HSE06 run on MgPH (space group C2) finished: computed band-gap energy = 2.9 eV
HSE06 run on h-BN (space group P6_3/mmc), H_i-H_i (remark: H_i–H_i(+2) is lower with its parts further apart) finished: spin magnetic moment in the +2 charge state = 0 μ_B